Calculated properties

| formula | space group | system | functional | remark | result |
|---|---|---|---|---|---|
| Cs3BiSc2Te6 | C2/m | - | r2SCAN+rVV10 | - | size of the Sc NMR quadrupolar coupling CQ 1.59 MHz; highest zero-field quadrupole resonance frequency of the Sc nuclei 0.337 MHz |
| Pu2Pd2In | P4/mbm | - | r2SCAN meta-GGA | - | formation energy -0.69 eV per atom |
| YAgS2 | P3m1 | holes in the valence band | r2SCAN with spin–orbit coupling | - | Seebeck coefficient α for a doping density of 1e+18/cm³ at 300 K 648 μV/K; Seebeck coefficient α for a doping density of 1e+19/cm³ at 300 K 450 μV/K; Seebeck coefficient α for a doping density of 1e+20/cm³ at 300 K 254 μV/K; Seebeck coefficient α for a doping density of 1e+21/cm³ at 300 K 81 μV/K |
| Ca6Mg3Al | P21/m | - | r2SCAN meta-GGA | - | mean Bader charge on calcium atoms 1.17 e; mean Bader charge on magnesium atoms -1.48 e; mean Bader charge on aluminum atoms -2.55 e |
| PaAs | Fm-3m | - | r2SCAN meta-GGA | - | theoretical E_gap with SO coupling 0.00 eV |
| C3H6N8Na2O4 | P-1 | - | r2SCAN+rVV10 | - | elastic constant C45 -0.9 GPa; elastic constant C46 -7.3 GPa; elastic constant C56 -0.3 GPa |
| U3Ir3Sb4 | I-43d | 121Sb Mössbauer spectrum | r2SCAN meta-GGA | - | Sb isomer shift δ (vs. InSb) 1.14 mm/s; Sb quadrupole interaction eQV_zz 3.08 mm/s; electric field gradient (EFG) Vzz at antimony nuclei -7.02 ×10²¹ V/m²; ηQ(Sb) 0.13 |
| magnesium indium telluride | I-4 | - | r2SCAN+rVV10 | - | theoretical band gap Eg 1.70 eV |
| Sm2O2Se | P-3m1 | electrons | r2SCAN with spin–orbit coupling | - | Seebeck coefficient α for a doping density of 1e+18/cm³ at 600 K -581 μV/K; Seebeck coefficient α for a doping density of 1e+19/cm³ at 600 K -384 μV/K; Seebeck coefficient α for a doping density of 1e+20/cm³ at 600 K -196 μV/K; Seebeck coefficient α for a doping density of 1e+21/cm³ at 600 K -63 μV/K |
| Ca2ZrSi4O12 | P2_1/m | - | r2SCAN meta-GGA | - | ρ 3.09 g/cm^3; ΔE vs. competing phases 12 meV per atom; atomisation energy per atom 6.57 eV per atom |
| MgIr2Sn2 | P-3m1 | - | MACE-MPA-0 (machine-learned potential) | without LO-TO splitting | top zone-centre optical mode 270 cm-1 |
| Ti2Cu | I4/mmm | - | r2SCAN meta-GGA | - | elastic constant C11 214 GPa; elastic constant C12 74.6 GPa; elastic constant C13 114 GPa; elastic constant C33 174 GPa; elastic constant C44 90.8 GPa; elastic constant C66 47.7 GPa |
| TlCaMoCl6 | P-31c | - | r2SCAN+U+rVV10 | - | first-neighbor distance r(Mo–Cl) 2.48 angstrom; first-neighbor distance r(Ca–Cl) 2.72 angstrom; first-neighbor distance r(Tl–Cl) 3.14 angstrom |
| K6OBr4 | R-3c | - | r2SCAN+rVV10 shifted to the HSE06 gap | - | photon energy hν at the 1 per micron onset of direct absorption 3.19 eV; theoretical absorption onset energy minus bandgap 0.15 eV; photon energy hν at the 10 per micron onset of direct absorption 6.08 eV; α at 589 nm (direct transitions only) 0.00 per μm; photovoltaic efficiency limit of a 0.5 μm film from direct optical transitions 2.5 % |
| Bi3GaS6 | Cmc21 | - | r2SCAN+rVV10 | - | theoretical band gap Eg 1.72 eV |
| CuGePS | R3m | temperature: 600, bands: hse06, doping: 19 | Boltzmann transport with scattering in proportion to the density of states (r2SCAN's bands fitted to HSE06's, with spin-orbit coupling) | - | S (ne = 10¹⁹ cm⁻³, T = 600 K, τ⁻¹ ∝ DOS) -305 μV/K; thermopower at 600 K for 10¹⁹ cm⁻³ hole doping with a scattering rate proportional to the density of states 341 μV/K |
| K2CeMgTe4 | P2/m | - | r2SCAN+rVV10 | - | tellurium 5s band centre (filled states only, valence band top at zero) -9.78 eV; Te 5p electron count per atom (filled states) 4.9; tellurium 5p band centre (filled states only, valence band top at zero) -1.32 eV |
| PdAg5 | Cmmm | - | r2SCAN+D3(BJ)-ATM | - | average volume per atom 16.6 Å³/atom |
| Ta4Ir5Sb5 | I-4 | holes in the valence band | r2SCAN with spin–orbit coupling | The undoped crystal's own electrons and holes change the coefficient by 10 μV/K or more up to 10¹⁸ per cm³ at 900 K, and the second set's often at heavier doping and lower temperature too. Those values hang on the gap, and on giving electrons and holes the same relaxation time. HSE06 gives these bands a gap of 1.53 eV | Seebeck coefficient α for a doping density of 1e+18/cm³ at 900 K 456 μV/K; Seebeck coefficient α for a doping density of 1e+19/cm³ at 900 K 552 μV/K; Seebeck coefficient α for a doping density of 1e+20/cm³ at 900 K 358 μV/K; Seebeck coefficient α for a doping density of 1e+21/cm³ at 900 K 169 μV/K |
| Sc4C3 | I-43d | - | GW (G0W0@r2SCAN) | - | theoretical band gap Eg 1.04 eV |
| NaPrFeH6 | P3m1 | - | r2SCAN meta-GGA | - | formation energy -0.38 eV per atom |
| FePt6Cu | P4/mmm | ruthenium dopant on an iron site, 1-in-4 replacement | r2SCAN+rVV10 | - | substitution energy 1.25 eV |
| AgCu2F6 | C2/m | - | r2SCAN+U | - | average volume per atom 12.7 Å³/atom |
| Ba4Ir3O10 | Cmce | - | r2SCAN meta-GGA | - | B/G 2.25; longitudinal sound velocity 4.53 km/s; transverse acoustic velocity 2.39 km/s; average acoustic velocity 2.68 km/s; Debye temperature TD 323 K; minimum phonon thermal conductivity 0.85 W m⁻¹ K⁻¹ |
| PtAuTeO6 | C2/c | - | r2SCAN and HSE06 | - | maximum polar-mode LO frequency ωLO 668 cm-1 |
| (11-20) LiCuAl surface | P3m1 | - | r2SCAN meta-GGA | - | E_vac − EF 3.78 eV |
| Pd7Ge2Bi | I4/mmm | - | r2SCAN meta-GGA | - | optical dielectric constant (real part, 633 nm) -5.0; imaginary part of the dielectric function at 633 nm 20 |
| (NH4)2ZnF4 | P2_1/c | - | r2SCAN+rVV10 | - | F 2p electron count per atom (filled states) 5.8; fluorine 2p band centre (filled states only, valence band top at zero) -2.48 eV |
| C12H19Cl2N3OPd | P-1 | - | r2SCAN+rVV10 | - | mean Bader charge on nitrogen atoms -1.34 e; mean Bader charge on hydrogen atoms 0.09 e; mean Bader charge on palladium atoms 0.66 e; mean Bader charge on carbon atoms 0.34 e; mean Bader charge on oxygen atoms -1.17 e; mean Bader charge on chlorine atoms -0.56 e |
| P63mc MgTe(11-20) on P-3m1 CaZn2P2(10-11) | - | - | r2SCAN+rVV10 with HSE06 band edges | - | valence band offset of MgTe with respect to CaZn2P2 -0.963 eV; conduction band offset of MgTe with respect to CaZn2P2 0.653 eV |
| potassium tetrachlorogallate | Pnna | - | HSE06 hybrid DFT | - | electronic contribution to the dielectric constant 2.52; refractive index 1.59; birefringence 0.016; normal-incidence reflectance below the band gap 0.052; electronic part of the polarisability (αel) 13.4 Å³ per formula unit |
| Rb2K6Hg3O | C2/m | - | r2SCAN meta-GGA | - | first-neighbor distance r(K–O) 2.59 angstrom; first-neighbor distance r(K–Hg) 3.56 angstrom; first-neighbor distance r(Rb–Hg) 3.66 angstrom |